Simulation summary

Calculations on Ti substituting for Y in A-type Y2O3 [P-3m1] (1 in 18) with r2SCAN (remark: doubtful: the run may have ended in a false, metastable or unconverged electronic or spin state) yield an energy of substitution of 2.8 eV.